orthorhombic TiRuRhIr [Pmmm, orthorhombic] | DFT (r2SCAN) | elastic constant (C11): 415 GPa | elastic constant (C12): 218 GPa | elastic constant (C13): 212 GPa | elastic constant (C22): 390 GPa | elastic constant (C23): 232 GPa | elastic constant (C33): 389 GPa
Ni9SnSb2 [P4/mmm] | DFT (r2SCAN) | elastic constant (C11): 277 GPa | elastic constant (C12): 142 GPa | elastic constant (C13): 144 GPa | elastic constant (C33): 276 GPa | elastic constant (C44): 88.3 GPa | elastic constant (C66): 87.9 GPa
LiAcNH [P4/nmm] | DFT (r2SCAN) | elastic constant (C11): 147 GPa | elastic constant (C12): 60.9 GPa | elastic constant (C13): 22.8 GPa | elastic constant (C33): 129 GPa | elastic constant (C44): 32.9 GPa | elastic constant (C66): 66.6 GPa
monoclinic NaLi₃CoTeO₆ [C2, monoclinic] | r²SCAN+U | elastic constant (C11): 206 GPa | elastic constant (C12): 68.7 GPa | elastic constant (C13): 35.8 GPa | elastic constant (C22): 200 GPa | elastic constant (C23): 28.2 GPa | elastic constant (C33): 182 GPa
monoclinic Y₂MgVO₆ [P2₁/c, monoclinic] | r²SCAN+U | elastic constant (C46): -2.9 GPa
orthorhombic Sc₈Ru₂Zn [Imm2, orthorhombic] | DFT (r2SCAN) | elastic constant (C11): 110 GPa | elastic constant (C12): 61.2 GPa | elastic constant (C13): 62.0 GPa | elastic constant (C22): 125 GPa | elastic constant (C23): 65.2 GPa | elastic constant (C33): 130 GPa
triclinic NpH₃CPO₅ [P1̄, triclinic] | r²SCAN+rVV10 | elastic constant (C24): -5.4 GPa | elastic constant (C25): -6.5 GPa | elastic constant (C26): -16.2 GPa | elastic constant (C34): -9.5 GPa | elastic constant (C35): -23.1 GPa | elastic constant (C36): -2.7 GPa
CsAlSiO4 [Pna21] | DFT (r2SCAN) | elastic constant (C11): 51.1 GPa | elastic constant (C12): 44.7 GPa | elastic constant (C13): 39.5 GPa | elastic constant (C22): 101 GPa | elastic constant (C23): 23.2 GPa | elastic constant (C33): 129 GPa
monoclinic Ba₃Pb(SO₄)₄ [Pm, monoclinic] | DFT (r2SCAN) | elastic constant (C11): 107 GPa | elastic constant (C12): 33.2 GPa | elastic constant (C13): 36.0 GPa | elastic constant (C22): 84.9 GPa | elastic constant (C23): 53.3 GPa | elastic constant (C33): 97.3 GPa
alpha-calcium chromite | r²SCAN+U | elastic constant (C44): 53.6 GPa | elastic constant (C55): 100 GPa | elastic constant (C66): 30.7 GPa
C6H4N6O8Pb3 [C2/c] | r²SCAN+rVV10 | elastic constant (C44): 6.9 GPa | elastic constant (C55): 23.6 GPa | elastic constant (C66): 9.3 GPa | elastic constant (C15): 10.2 GPa | elastic constant (C25): 1.3 GPa | elastic constant (C35): 1.1 GPa
tetragonal ordered Ta₀.₅Nb₂.₅Pt [P4̄m2, tetragonal] | DFT (r2SCAN) | elastic constant (C11): 406 GPa | elastic constant (C12): 130 GPa | elastic constant (C13): 123 GPa | elastic constant (C33): 414 GPa | elastic constant (C44): 67.8 GPa | elastic constant (C66): 70.4 GPa
CdMn2Br6 [P-31m] | r²SCAN+U+rVV10 | elastic constant (C11): 57.5 GPa | elastic constant (C12): 19.9 GPa | elastic constant (C13): 9.5 GPa | elastic constant (C33): 24.4 GPa | elastic constant (C44): 6.0 GPa | elastic constant (C15): 1.7 GPa
tetragonal Cu₄Si [I4/m, tetragonal] | DFT (r2SCAN) | elastic constant (C11): 236 GPa | elastic constant (C12): 136 GPa | elastic constant (C13): 135 GPa | elastic constant (C33): 211 GPa | elastic constant (C44): 83.5 GPa | elastic constant (C66): 78.2 GPa
tetragonal La₂Au₃ZnGa₄ [P4̄m2, tetragonal] | DFT (r2SCAN) | elastic constant (C11): 159 GPa | elastic constant (C12): 46.0 GPa | elastic constant (C13): 83.6 GPa | elastic constant (C33): 133 GPa | elastic constant (C44): 44.7 GPa | elastic constant (C66): 29.5 GPa
monoclinic Ba₂Mg₅Zn₄ [C2/m, monoclinic] | DFT (r2SCAN) | elastic constant (C11): 63.0 GPa | elastic constant (C12): 30.8 GPa | elastic constant (C13): 15.8 GPa | elastic constant (C23): 16.7 GPa | elastic constant (C33): 59.1 GPa
gamma-tantalum oxynitride | DFT (r2SCAN) | elastic constant (C46): -9.1 GPa
orthorhombic SrMg₂MoN₄ [Pmn2₁, orthorhombic] | DFT (r2SCAN) | elastic constant (C44): 33.0 GPa | elastic constant (C55): 64.6 GPa | elastic constant (C66): 65.5 GPa
rhombohedral Ba₈PdPt₃ [R3̄m, rhombohedral] | r²SCAN+rVV10 | elastic constant (C11): 34.8 GPa | elastic constant (C12): 13.2 GPa | elastic constant (C13): 9.0 GPa | elastic constant (C33): 15.2 GPa | elastic constant (C44): 4.0 GPa | elastic constant (C14): 1.5 GPa
MnPd4Cu3 [P4/mmm] | DFT (r2SCAN) | elastic constant (C11): 269 GPa | elastic constant (C12): 67.7 GPa | elastic constant (C13): 152 GPa | elastic constant (C33): 187 GPa | elastic constant (C44): 99.1 GPa | elastic constant (C66): 17.7 GPa
monoclinic TiAu₆In [C2/m, monoclinic] | DFT (r2SCAN) | elastic constant (C46): -3.4 GPa
Co3Ni5 [Cmmm] | DFT (r2SCAN) | elastic constant (C11): 270 GPa | elastic constant (C12): 163 GPa | elastic constant (C13): 239 GPa | elastic constant (C22): 326 GPa | elastic constant (C23): 157 GPa | elastic constant (C33): 257 GPa
rhombohedral ordered Hf₀.₂₅Zr₀.₇₅Se₂ [R3̄m, rhombohedral] | r²SCAN+rVV10 | elastic constant (C11): 116 GPa | elastic constant (C12): 24.7 GPa | elastic constant (C13): 9.3 GPa | elastic constant (C33): 33.6 GPa | elastic constant (C44): 4.1 GPa | elastic constant (C14): 1.0 GPa
triclinic C₁₄H₁₁N₂O₁₁Tb [P1̄, triclinic] | r²SCAN+rVV10 | elastic constant (C24): -7.3 GPa | elastic constant (C25): 2.0 GPa | elastic constant (C26): -3.2 GPa | elastic constant (C34): -4.8 GPa | elastic constant (C35): -0.5 GPa | elastic constant (C36): -3.2 GPa
trigonal Ti₃Co₂Ir [P3̄m1, trigonal] | DFT (r2SCAN) | elastic constant (C11): 314 GPa | elastic constant (C12): 130 GPa | elastic constant (C13): 123 GPa | elastic constant (C33): 315 GPa | elastic constant (C44): 86.9 GPa | elastic constant (C14): -7.8 GPa
monoclinic C₃H₉Cl₄SSb [C2/c, monoclinic] | r²SCAN+rVV10 | elastic constant (C44): 8.9 GPa | elastic constant (C55): 6.9 GPa | elastic constant (C66): 10.3 GPa | elastic constant (C15): 2.2 GPa | elastic constant (C25): -0.8 GPa | elastic constant (C35): -0.6 GPa
monoclinic Pd₅P₂ [C2/c, monoclinic] | DFT (r2SCAN) | elastic constant (C46): 10.4 GPa
orthorhombic Y₅ZrZn₆ [Cmmm, orthorhombic] | DFT (r2SCAN) | elastic constant (C44): 52.9 GPa | elastic constant (C55): 52.3 GPa | elastic constant (C66): 21.6 GPa
cubic AgNiCo₄S₈ [F4̄3m, cubic] | DFT (r2SCAN) | elastic constant (C11): 148 GPa | elastic constant (C12): 87.3 GPa | elastic constant (C44): 44.8 GPa
hexagonal NbRhGa [P6₃/mmc, hexagonal] | DFT (r2SCAN) | elastic constant (C11): 337 GPa | elastic constant (C12): 163 GPa | elastic constant (C13): 118 GPa | elastic constant (C33): 372 GPa | elastic constant (C44): 44.3 GPa
Ba3SrGa3 [P63/mmc] | DFT (r2SCAN) | elastic constant (C11): 43.3 GPa | elastic constant (C12): 23.6 GPa | elastic constant (C13): 3.3 GPa | elastic constant (C33): 56.4 GPa | elastic constant (C44): 9.6 GPa
tetragonal AgAuBi [P4/nmm, tetragonal] | DFT (r2SCAN) | elastic constant (C11): 100 GPa | elastic constant (C12): 77.0 GPa | elastic constant (C13): 80.3 GPa | elastic constant (C33): 115 GPa | elastic constant (C44): 17.8 GPa | elastic constant (C66): 33.5 GPa